Calculated properties

Task: estimate the SevenNet-0 (machine-learned potential) result for YScInAlO6 in R3.
Answer: unit-cell volume (hexagonal axes, Z = 3) 364.6 Å³

Task: estimate the MS2 result for Sn2C in Fm-3m.
Answer: cell volume V (Z = 4) 244.3 Å³

Q: What does BEEF-vdW give for Ba2Ga4Te3Se5 in Pm?
A: The volume of the unit cell is 465.5 Å³ and the number of formula units Z is 1.

Q: What does SevenNet-l3i5 (machine-learned potential) give for CaCo2SiGe in I4mm?
A: The unit cell volume is 156.3 Å³, the number of formula units Z is 2 and the volume per atom is 15.63 Å³.

Q: What does rev-vdW-DF2 give for NbS in P-6m2?
A: The unit-cell volume (2 atoms) is 31.48 Å³ and the volume per atom is 15.74 Å³.

Task: estimate the r2SCAN meta-GGA result for Y8FeIn3 in P63mc.
Answer: unit-cell volume 666.5 Å³ and number of atoms in the cell 24

Task: estimate the r2SCAN0+SOC result for CsBaN3O6 in R3.
Answer: volume of the unit cell (hexagonal axes, Z = 3) 622.2 Å³

Task: estimate the BLYP result for Ni2CuSb in Fm-3m.
Answer: unit cell volume 231.9 Å³ and number of formula units Z 4